Computed values

Task: estimate the DFT (PBEsol) result for SrHfTa2O8 [Cm].
Answer: unit cell volume (Z = 2) 323.8 Å³

Task: estimate the DFT (PBEsol) result for Ti₂AlN [R3m, rhombohedral].
Answer: conventional cell volume (hexagonal axes) 154.6 Å³, number of atoms in the cell 12 and volume per atom 12.88 Å³

Q: What does DFT (r2SCAN) give for ThAl3 [P63/mmc]?
A: The cell volume V is 169.8 Å³ and the number of formula units Z is 2.

Q: What does r2SCAN+rVV10 give for TaRhNiCu [I-4m2]?
A: The unit cell volume is 105.0 Å³, the number of atoms in the cell is 8 and the volume per atom is 13.13 Å³.

Task: estimate the DFT (r2SCAN) result for α-Sn [Fd-3m, cubic].
Answer: unit cell volume 282.9 Å³ and number of atoms in the cell 8

Task: estimate the MACE-MPA-0+D3(BJ) (machine-learned potential) result for scheelite ZrGeO₄.
Answer: unit cell volume 256.7 Å³ and number of formula units Z 4

Task: estimate the DFT (PBE) result for PtNi₂GaAl₂ [Cmmm, orthorhombic].
Answer: cell volume V 158.6 Å³ and number of atoms in the cell 12

Q: What does HSE06+D3(BJ) give for ZrSe2 [P63mc]?
A: The unit-cell volume (6 atoms) is 144.9 Å³ and the volume per atom is 24.15 Å³.

Task: estimate the B3LYP result for CaFe₄Sb₁₂ skutterudite.
Answer: unit cell volume (34 atoms) 842.9 Å³ and volume per atom 24.79 Å³

Task: estimate the DFT (PBE) result for TiTaAl4 [Amm2].
Answer: conventional cell volume 192.7 Å³, number of atoms in the cell 12 and volume per atom 16.06 Å³

Task: estimate the PBEsol+D3 result for Sb₂Te₂Se₃ [C2/m, monoclinic].
Answer: unit cell volume (Z = 2) 389.8 Å³

Task: estimate the DFT (r2SCAN) result for NdCu₃Ni₄O₁₂ [Im-3, cubic].
Answer: unit cell volume (40 atoms) 372.4 Å³ and volume per atom 9.310 Å³

Task: estimate the r2SCAN+rVV10 result for KLiSc₂Se₄ [Cmcm, orthorhombic].
Answer: volume of the conventional unit cell 735.4 Å³ and number of atoms in the cell 32

Q: What does optB88-vdW give for Ga2AsP [Cm]?
A: The cell volume V (16 atoms) is 362.3 Å³.

Q: What does DFT (r2SCAN) give for Al₂CS [Pmc2₁, orthorhombic]?
A: The unit cell volume (8 atoms) is 122.0 Å³ and the volume per atom is 15.25 Å³.

Q: What does DFT (r2SCAN) give for Ti₂WCo [P4/mmm, tetragonal]?
A: The cell volume is 58.56 Å³ and the number of atoms in the cell is 4.

Task: estimate the DFT (r2SCAN) result for CaBe₂As₂ [P-3m1, trigonal].
Answer: unit cell volume (5 atoms) 88.20 Å³ and volume per atom 17.64 Å³

Task: estimate the DFT (r2SCAN) result for FeCo₂Ni [Pm-3m, cubic].
Answer: unit-cell volume (Z = 4) 177.9 Å³

Q: What does DFT (r2SCAN) give for La₂GdNi₆ [I4₁/amd, tetragonal]?
A: The unit cell volume is 572.8 Å³ and the number of atoms in the cell is 36.

Task: estimate the DFT (r2SCAN) result for Ca₄Pd₄As₃P [Fmm2, orthorhombic].
Answer: cell volume 1008 Å³, number of formula units Z 4 and volume per atom 21.00 Å³

Task: estimate the MACE-MPA-0 (machine-learned potential) result for Ti₂Te [P6₃/mmc, hexagonal].
Answer: conventional cell volume 122.7 Å³ and number of formula units Z 2

Q: What does PBE+D3(BJ) give for ReWS₂Se₂ [Pm, monoclinic]?
A: The unit cell volume (Z = 1) is 109.2 Å³.

Task: estimate the hybrid DFT (HSE06) result for Tl₂ZrGe₃O₉ [P6₃/m, hexagonal].
Answer: volume of the conventional unit cell 478.5 Å³ and number of formula units Z 2

Task: estimate the r2SCAN+rVV10 result for Cs₂LiSiSe [P-42m, tetragonal].
Answer: cell volume (Z = 4) 658.4 Å³